Computed values

[DFT (r2SCAN)] ZrHfSr2O6 (space group #87): unit cell volume (20 atoms) = 276.0 Å³
[DFT (r2SCAN)] VTa2Se4 (space group #12): cell volume = 276.4 Å³, number of formula units Z = 2
[AM05] Zn4YCd (space group #191): unit cell volume (Z = 1) = 106.6 Å³
[r2SCAN+rVV10] La6N2TeI2 (space group #12): unit cell volume = 621.1 Å³, number of atoms in the cell = 22
[PET-OMAD-S (machine-learned potential)] ZnCdTe2 (space group #122): volume of the conventional unit cell = 495.3 Å³, number of formula units Z = 4
[PET-OMAD-S (machine-learned potential)] cubic Sb2Pb2O7: unit cell volume = 1240 Å³, number of formula units Z = 8, volume per atom = 14.09 Å³
[PET-OMat-S (machine-learned potential)] MnMgAs2 (space group #160): unit cell volume (hexagonal axes, 12 atoms) = 288.4 Å³
[DFT (r2SCAN)] Sn2Ga4Mn6Li (space group #38): unit-cell volume (Z = 2) = 426.9 Å³
[r2SCAN+SOC] In2Ga2As2PSb (space group #3): unit cell volume = 210.8 Å³, number of formula units Z = 1
[PET-OMAD-S (machine-learned potential)] Hf4AuHgC2 (space group P-6m2): cell volume V (Z = 1) = 131.3 Å³
[TM] Mo8SiGe3 (space group #89): volume of the unit cell (12 atoms) = 179.5 Å³
[DFT (PBE)] CuOsZr2 (space group #123): volume of the unit cell = 70.58 Å³, number of formula units Z = 1, volume per atom = 17.65 Å³
[PET-MAD-S 1.6 (machine-learned potential)] La8SbPTe6 (space group #12): conventional cell volume (Z = 2) = 1064 Å³
[hybrid DFT (HSE06)] NiRh2YB (space group #123): unit cell volume (5 atoms) = 68.74 Å³
[HISS] Zn2MgSr (space group #166): volume of the conventional unit cell (hexagonal axes) = 315.0 Å³, number of atoms in the cell = 12, volume per atom = 26.25 Å³
[DFT (PBEsol)] In2AuAg3Y2 (space group #115): volume of the unit cell = 162.8 Å³, number of atoms in the cell = 8
[hybrid DFT (HSE06)] HfAuZn2 (space group F-43m): conventional cell volume (Z = 4) = 270.9 Å³
[DFT (r2SCAN)] InCdAcO4 (space group #14): conventional cell volume (28 atoms) = 411.9 Å³
[r2SCAN+rVV10] GaInTe3 (space group #36): cell volume V (20 atoms) = 643.5 Å³, volume per atom = 32.18 Å³
[DFT-LDA] rock-salt HfN (space group Fm-3m): unit cell volume (8 atoms) = 88.96 Å³
[MACE-MPA-0 (machine-learned potential)] Cu3Zr2 (space group #129): unit cell volume = 164.0 Å³, number of formula units Z = 2
[DFT (r2SCAN)] HfCu2O5 (space group #44): cell volume V = 205.8 Å³, number of formula units Z = 2
[SevenNet-l3i5 (machine-learned potential)] SrNiPdSi (space group R3m): conventional cell volume (hexagonal axes, 12 atoms) = 241.1 Å³
[TM] Ir2MoMg (space group #123): unit cell volume = 59.05 Å³, number of atoms in the cell = 4